Simulation summary

With r²SCAN, we obtain for Nb<sub>Hf</sub>–S<sub>O</sub> in monoclinic HfO<sub>2</sub> (remark: some electrons of Nb_Hf–S_O(-2) may be the host's own; a level of Nb_Hf–S_O may be missing) an ε(-1/-2) − E<sub>v</sub> of 4.66 eV.
Calculations on the V<sub>Li</sub> defect in Li<sub>3</sub>NbO<sub>4</sub> (I-43m) with r2SCAN with HSE06 band edges yield an ε(0/-1) − E<sub>v</sub> of 1.17 eV and an E<sub>c</sub> − ε(0/-1) of 4.34 eV.
Calculations on the Li<sub>Mg</sub> defect in Ca<sub>2</sub>MgWO<sub>6</sub> (P2<sub>1</sub>/c) with HSE06 yield an ε(+3/-1) − E<sub>v</sub> of 1.26 eV and an E<sub>c</sub> − ε(+3/-1) of 3.59 eV.
With r2SCAN with HSE06 band edges, we obtain for the Te<sub>Ba</sub> defect in BaW<sub>2</sub>TeO<sub>9</sub> (P2<sub>1</sub>) (remark: further charges may be stable) an ε(+4/+2) − E<sub>v</sub> of 0.75 eV and an E<sub>c</sub> − ε(+4/+2) of 3.86 eV.
Calculations on Li<sub>Zn</sub>–V<sub>Zn</sub> in zinc blende ZnSe (F-43m) with r²SCAN (remark: Li_Zn–v_Zn can rearrange into a lower defect) yield an ε(-1/-2) − E<sub>v</sub> of 0.58 eV and an ε(-2/-3) − E<sub>v</sub> of 1.03 eV.
With HSE06, we obtain for Se on O's site in amorphous Al2O3 (mean over sites) (remark: this method failed its lab check; a learned potential made the glass; the carrier often lies away from the defect; often metastable) an ε(0/-1) − E<sub>v</sub> of 5.60 eV and an E<sub>c</sub> − ε(0/-1) of -0.13 eV.
With r2SCAN with HSE06 band edges, we obtain for the V<sub>S</sub> defect in SrS<sub>3</sub> (P-42<sub>1</sub>m) (4e (0.18, 0.68, 0.47)) (remark: further charges may be stable) an ε(+1/0) − E<sub>v</sub> of 0.46 eV, an E<sub>c</sub> − ε(+1/0) of 2.12 eV, an ε(0/-1) − E<sub>v</sub> of 2.31 eV and an E<sub>c</sub> − ε(0/-1) of 0.28 eV.
With HSE06, we obtain for interstitial F in MgGaF5 (C2221) an ε(+1/0) − E<sub>v</sub> of 1.55 eV, an E<sub>c</sub> − ε(+1/0) of 6.79 eV, an ε(0/-1) − E<sub>v</sub> of 3.19 eV and an E<sub>c</sub> − ε(0/-1) of 5.14 eV.